crystal  symmetry  experiment  theory  remark  result
orthorhombic Ca8AgAl2  Immm  -  r²SCAN  -  energy above hull 88 meV/atom; cohesive energy 2.53 eV/atom; density 2.29 g/cm³
MgZnSeS  P3m1  -  r²SCAN  -  energy above hull 24 meV/atom; cohesive energy 3.41 eV/atom; density 3.66 g/cm³
tetragonal BaFe2CmO5  P4/mmm  -  r2SCAN+U  -  energy above hull 17 meV/atom; density 8.04 g/cm³; net moment 0.00 μB per formula unit; formation energy with spin-orbit coupling -2.500 eV/atom
orthorhombic KAgZrSe3  Cmcm  -  r2SCAN+rVV10  -  energy above hull 39 meV/atom; cohesive energy 4.26 eV/atom; density 5.27 g/cm³
monoclinic Rb2NpPuS4  P2/m  -  r2SCAN+rVV10  -  energy above hull 0.0 meV/atom; cohesive energy 4.77 eV/atom; density 5.69 g/cm³; formation energy with spin-orbit coupling -1.891 eV/atom
Ca2AuN  R3m  -  r²SCAN  -  energy above hull 24 meV/atom; cohesive energy 3.99 eV/atom; density 6.01 g/cm³; formation energy with spin-orbit coupling -0.872 eV/atom
zircon ErVO4  -  -  r²SCAN  4f levels left out  energy above hull 0.0 meV/atom; density 6.03 g/cm³
monoclinic BaSO4  P21/c  BaSO4 (Pnma): cohesive energy 2929 kJ/mol (298 K, standard enthalpy of atomisation); BaSO4 (rhombic, Pnma): density 4.5 g/cm³  r²SCAN  -  energy above hull 22 meV/atom; cohesive energy 5.16 eV/atom; density 4.23 g/cm³
Ba2AcPuO6  P21/c  -  r²SCAN  -  energy above hull 0.0 meV/atom; cohesive energy 6.05 eV/atom; density 7.76 g/cm³; formation energy with spin-orbit coupling -3.299 eV/atom
monoclinic BaBiGaO4  P21/m  -  r²SCAN  -  energy above hull 70 meV/atom; cohesive energy 4.72 eV/atom; density 6.30 g/cm³; formation energy with spin-orbit coupling -2.018 eV/atom
K2NbCl4F2  C2/m  -  r2SCAN+rVV10  -  energy above hull 0.0 meV/atom; cohesive energy 4.17 eV/atom; density 2.78 g/cm³
ScHBr2  P63/mmc  -  r2SCAN+rVV10  -  energy above hull 0.0 meV/atom; cohesive energy 3.91 eV/atom; density 4.43 g/cm³